DFT results

Q: What does r2SCAN+rVV10 give for VP (10-10) on a TiW (100) [bcc (100)] substrate?
A: The interface separation energy is 3.97 J m⁻², the shortest interfacial contact distance is 2.35 angstrom and the ΔΦ (VP relative to TiW) is 1.03 eV.

Q: What does r2SCAN+rVV10 give for TiN (100) on a BaAgP (10-10) substrate (remark: this method failed a lab check: work of separation)?
A: The interface separation energy is 0.596 J m⁻².

Task: estimate the r2SCAN+rVV10 result for Pt2Si (100) on a Ba2ZnN2 (001) substrate (remark: this method failed a lab check: work of separation).
Answer: interface separation energy 1.14 J m⁻²

Q: What does r2SCAN+rVV10 give for AlGaAs2 (100) [zincblende (110)] on a CuAlSe2 (110) substrate?
A: The interface separation energy is 1.55 J m⁻², the shortest interfacial contact distance is 2.33 angstrom and the potential step due to the interface dipole is -0.0451 eV.

Q: What does r2SCAN+rVV10 give for R-3c NdAlO3(0001) on P42/mnm MgF2(101)?
A: The interface separation energy is 1.49 J m⁻², the shortest interfacial contact distance is 1.89 angstrom and the potential step due to the interface dipole is -0.315 eV.

Q: What does r2SCAN+rVV10 give for Ti3InN (100) on a Co2FeGa (100) substrate?
A: The interface separation energy is 5.95 J m⁻², the shortest interfacial contact distance is 1.97 angstrom and the ΔΦ (Ti3InN relative to Co2FeGa) is -0.61 eV.

Q: What does r2SCAN+rVV10 give for Sr3P2O8 (0001) on a rhombohedral MoS2 (0001) substrate?
A: The interface separation energy is 0.363 J m⁻², the shortest interfacial contact distance is 3.34 angstrom and the potential step due to the interface dipole is -0.458 eV.

Task: estimate the r2SCAN+rVV10 result for KLaO2 (0001) on a Bi2O2Se (101) substrate.
Answer: interface separation energy 0.89 J m⁻², shortest interfacial contact distance 2.32 angstrom and potential step due to the interface dipole -3.21 eV